compound & symmetry & functional & result \\
\hline
CSi$_{3}$ & P3m1 & DFT (PBE) & conventional cell volume (4 atoms) 59.22 Å³; volume per atom 14.80 Å³ \\
Sr$_{2}$Li$_{2}$SiGe & P4mm & DFT-LDA & conventional cell volume (6 atoms) 137.1 Å³ \\
ZnBe2S3 & I-4m2 & r2SCAN+rVV10 & conventional cell volume 2487 Å³; number of formula units Z 26 \\
2H-elemental silver & - & DFT (PBEsol) & conventional cell volume 33.39 Å³; number of atoms in the cell 2; volume per atom 16.70 Å³ \\
NaNdTa$_{2}$O$_{6}$ & Fm$\bar{3}$m & DFT (PBEsol) & conventional cell volume (40 atoms) 505.2 Å³ \\
TiMoN2 & P63/mmc & DFT-LDA & conventional cell volume (Z = 2) 75.83 Å³ \\
NaGeAs & P3m1 & r2SCAN meta-GGA & conventional cell volume 70.39 Å³; number of formula units Z 1; volume per atom 23.46 Å³ \\
delafossite AgInO2 & R-3m & r2SCAN+D4 & conventional cell volume (hexagonal axes, 12 atoms) 175.4 Å³; volume per atom 14.61 Å³ \\
Au$_{2}$Se & P$\bar{3}$m1 & HSE03 & conventional cell volume 60.62 Å³; number of formula units Z 1 \\
TaMoS$_{4}$ & C2/m & r2SCAN+D3(BJ) & conventional cell volume 448.3 Å³; number of atoms in the cell 24 \\
BaHfN2 & P4/nmm & r2SCAN+SOC & conventional cell volume (Z = 2) 143.1 Å³ \\
HfTiMoZn & F$\bar{4}$3m & r2SCAN meta-GGA & conventional cell volume (16 atoms) 269.1 Å³ \\
BaTa$_{6}$O$_{16}$ & Amm2 & r2SCAN meta-GGA & conventional cell volume 603.5 Å³; number of atoms in the cell 46 \\
HgSb4S8 & C2/c & r2SCAN0 & conventional cell volume (Z = 8) 2738 Å³ \\
InGaAsN & I2$_{1}$2$_{1}$2$_{1}$ & PET-OMat-S (machine-learned potential) & conventional cell volume (Z = 4) 307.0 Å³ \\
yttrium monoxide & P$\bar{3}$m1 & r2SCAN meta-GGA & conventional cell volume (Z = 2) 75.60 Å³; volume per atom 18.90 Å³ \\
NiIn2 & Fm-3m & r2SCAN+rVV10 & conventional cell volume (Z = 4) 231.0 Å³ \\
In3As2Sb & I-4m2 & DFT-LDA & conventional cell volume 350.6 Å³; number of atoms in the cell 12; volume per atom 29.21 Å³ \\
PtCu$_{15}$ & P$\bar{6}$m2 & SevenNet-0 (machine-learned potential) & conventional cell volume (Z = 1) 193.5 Å³ \\
Ti4CuN2 & Cmcm & r2SCAN meta-GGA & conventional cell volume (28 atoms) 336.0 Å³ \\
BaInAs & Pnma & r2SCAN+rVV10 & conventional cell volume (Z = 4) 379.3 Å³ \\
HfFeGa$_{2}$ & Cmcm & DFT (PBEsol) & conventional cell volume (Z = 4) 238.9 Å³; volume per atom 14.93 Å³ \\
LaFeC2 & Cc & DFT (PBEsol) & conventional cell volume 212.3 Å³; number of formula units Z 4 \\
Al$_{10}$InGaN$_{12}$ & C2/m & SevenNet-l3i5 (machine-learned potential) & conventional cell volume 429.5 Å³; number of formula units Z 2 \\
Cu$_{3}$Te$_{2}$ & P4mm & PET-OMat-S (machine-learned potential) & conventional cell volume 99.11 Å³; number of formula units Z 1; volume per atom 19.82 Å³ \\
Ta4Nb2MoW5 & I4mm & PET-OMat-S (machine-learned potential) & conventional cell volume (Z = 2) 409.4 Å³ \\
Na$_{3}$Rh$_{2}$NpS$_{6}$ & C2/m & r2SCAN meta-GGA & conventional cell volume (24 atoms) 461.0 Å³ \\
GeTe & Pnma & r2SCAN meta-GGA & conventional cell volume 238.8 Å³; number of formula units Z 4 \\
LiFeF$_{6}$ & R$\bar{3}$ & r2SCAN meta-GGA & conventional cell volume (hexagonal axes, 24 atoms) 270.0 Å³; volume per atom 11.25 Å³ \\
SnSb$_{2}$Te$_{4}$ & R$\bar{3}$m & DFT-LDA & conventional cell volume (hexagonal axes) 656.2 Å³; number of atoms in the cell 21 \\
CuNbVO$_{6}$ & P1 & HSE06 hybrid DFT & conventional cell volume (9 atoms) 128.4 Å³ \\
GdScBi & I4/mmm & DFT (PBE) & conventional cell volume (12 atoms) 337.6 Å³; volume per atom 28.13 Å³ \\